crystal  space group  case  method  remark  result  expt.
Rh2NbGe  I4/mmm  -  r²SCAN  -  ε′(633 nm) 10; imaginary relative permittivity (2nk) at 633 nm 25  -
Ca4Zn3F14  P-62m  -  r²SCAN  -  mean atoms-in-molecules (AIM) basin volume for Ca 11.5 Å3; mean atoms-in-molecules (AIM) basin volume for Zn 8.2 Å3; mean atoms-in-molecules (AIM) basin volume for F 12.8 Å3  -
PdAg  Fd-3m  -  PET-OMAD-S (machine-learned potential)  -  V/N 15 Å^3/atom  -
Hf3TiAl2C2  P3m1  -  HSE06  -  ΔEf -0.8 eV per atom  -
Sc4NiIn3  P4/mmm  -  r²SCAN  -  net magnetization 0.0 μB/atom  -
LaScNi2Sn2  P-3m1  +2.25% shear strain between [11-20] and [0001]  WC  -  average DOS within approximately ±0.2 eV of the Fermi level 0.516 states/eV per atom  -
NpAsS  P4/nmm  (001) biaxial strain, ε = +1.5%  HSE06  -  average DOS within approximately ±0.2 eV of the Fermi level 0.257 states/eV per atom; spin polarization ratio near the Fermi energy 47.69 %; maximum spin magnetic moment on a single atom 3.493 μB  -
Zr2PtS6  P-3m1  -  rev-vdW-DF2  -  directionally averaged hole effective mass (harmonic mean) 0.932 mₑ  -
KRhO2  P63/mmc  -  r²SCAN  -  V/N 13 Å^3/atom  -
UIr2  Fd-3m  -  LDA  -  calculated band-gap energy 0.0 eV  band gap = 0 eV (a metal, no gap)
wurtzite zinc telluride  P63mc  (11-20) biaxial strain, ε = +1.5%  PBEsol+D3  -  directionally averaged hole effective mass (harmonic mean) 0.230 mₑ; elastic strain energy 3.705 meV atom⁻¹; average of the two in-plane principal stresses (tension taken as positive) 1.328 GPa  unstrained ZnTe (F-43m): hole mass = 0.68 m_e
ordered Ga0.75Al0.25N  Cm  point defect V_Ga, 2a (0.25, 0, 0.58), allowed μi giving the lowest defect ΔHf  r2SCAN with HSE06 band edges  -  formation energy for EF in the middle of the band gap 6.84 eV  -
LaAc5P6  C2/m  -  r2SCAN+rVV10  -  m*h (4° off [101]) 0.43 mₑ; hole effective mass perpendicular to that direction 0.42 mₑ  -
lithium hydrogen fluoride  R-3m  -  HSE06  -  electronic contribution to the dielectric constant 1.85; index of refraction (n) 1.36; refractive index anisotropy (Δn) 0.099; sub-bandgap reflectance 0.023; electronic contribution to the polarizability 1.75 Å³ per formula unit  refractive index = 1.408 (at 589 nm, greatest principal value)
RbNa2NbO4  I-42m  -  r²SCAN  -  EST (electron) 0.11 eV; electron polaron level below the CBM 1.43 eV  -
NaAgTlPO4  I-4  -  MACE-MPA-0 (machine-learned potential)  -  elastic modulus C44 11.77 GPa; Poisson's ratio νH in the Hill approximation 0.398; polycrystalline longitudinal sound velocity 3.482 km s⁻¹; transverse wave speed cT in a polycrystalline solid 1.432 km s⁻¹; Debye characteristic temperature from elastic data 193.0 K  -
Hf2CoB2  Cmmm  -  r²SCAN  -  plasma frequency 4.15 eV; r.m.s. Fermi speed 4.75 ×10⁵ m/s; resistivity–mean free path product (ρλ) 14.7 ×10⁻¹⁶ Ω m²; lowest Drude plasma frequency 3.27 eV; ħω_p (max) 4.88 eV; electrical resistivity times electron mean free path (ρ·λ) for transport along the best axis 11.1 ×10⁻¹⁶ Ω m²  -
Mn2Fe3  C2/m  -  r²SCAN  doubtful: the run may have ended in a false, metastable or unconverged electronic or spin state  net magnetization 1.8 μB/atom  -
YInSiGeO7  P1  -  LDA  -  electron band mass 0.41 mₑ  -
NiPdSi2  Pmc21  (010)-oriented surface, terminated by Pd over Si  r²SCAN  -  average surface stress (fxx + fyy)/2 (positive in tension) 2.3 N/m  -
Fe3Ni3Pt2  Pmmm  -  r2SCAN+SOC  -  MCA constant 2.70 MJ/m³; magnetocrystalline anisotropy energy 0.28 meV per magnetic atom; magnetic anisotropy field HK 4.7 T; magnetic hardness parameter √(K/(μ₀M_s²)) 1.27; upper bound on (BH)_max 418 kJ/m³; spin magnetization 1.45 T  -
cubic GaAs (110)/cubic MgSe (100) interface  -  -  r2SCAN+rVV10  -  W_sep 0.52 J m⁻²; shortest nearest-neighbor distance across the interface 2.68 Å; interface dipole barrier 0.96 eV  -
TiFePd2  I4/mmm  -  r2SCAN-L  -  net magnetization 0.6 μB/atom  -
Fm-3m ZrN(100) on R32 Ni3S2(10-11)  -  -  r2SCAN+rVV10  -  W_sep 2.03 J m⁻²; shortest nearest-neighbor distance across the interface 1.95 Å; Φ(ZrN) − Φ(Ni3S2) -2.61 eV  -
sodium iron(II) phosphate  Pnma  300 K  r2SCAN+U  -  lattice thermal conductivity κL in the a direction 1.9 W m-1 K-1; κL along b 1.8 W m-1 K-1; lattice thermal conductivity along the c axis 1.7 W m-1 K-1  -
BaSrPtZn  R3m  -  r2SCAN+rVV10  -  mean atoms-in-molecules (AIM) basin volume for Ba 40.0 Å3; mean atoms-in-molecules (AIM) basin volume for Sr 40.5 Å3; mean atoms-in-molecules (AIM) basin volume for Pt 36.0 Å3; mean atoms-in-molecules (AIM) basin volume for Zn 21.7 Å3  -
RbNdTe2  R-3m  -  r2SCAN+rVV10 and r2SCAN  -  electron Fröhlich coupling constant 1.72; electron polaron binding energy 33 meV; polaron mass for electrons 0.69 mₑ; hole Fröhlich parameter αh 1.69; stabilisation energy of the hole polaron 32 meV; hole effective mass including the polaron correction 0.68 mₑ  -
Ti2PSe  R3m  -  r²SCAN  -  average partial charge on titanium by Bader partitioning 1.46 e; average partial charge on phosphorus by Bader partitioning -1.71 e; average partial charge on selenium by Bader partitioning -1.21 e  -
Ca12Be17O29  F-43m  -  r²SCAN  -  single-crystal elastic constant C11 201 GPa; single-crystal elastic constant C12 68.6 GPa; single-crystal elastic constant C44 65.9 GPa  -
Ba4BiPBr2  P2/m  -  r2SCAN+rVV10  -  energy above the convex hull 47 meV atom⁻¹; cohesive energy 4.00 eV per atom; calculated density 4.96 g/cm3; formation energy E_f calculated with spin–orbit coupling (SOC) -1.751 eV per atom  -
PaTeClO6  Imma  -  r²SCAN  -  electric field gradient (EFG) Vzz at protactinium nuclei -55.4 ×10²¹ V/m²; protactinium electric field gradient (EFG) asymmetry parameter 0.60; electric field gradient (EFG) Vzz at tellurium nuclei 6.31 ×10²¹ V/m²; tellurium electric field gradient (EFG) asymmetry parameter 0.26; electric field gradient (EFG) Vzz at chlorine nuclei 61.3 ×10²¹ V/m²; chlorine electric field gradient (EFG) asymmetry parameter 0.06  -
Ba2CaSn2  C2/m  -  r²SCAN  -  electric field gradient (EFG) Vzz at calcium nuclei -1.14 ×10²¹ V/m²; calcium electric field gradient (EFG) asymmetry parameter 0.37; magnitude of e²qQ/h at the Ca site 1.13 MHz; frequency of the uppermost Ca NQR line 0.238 MHz  -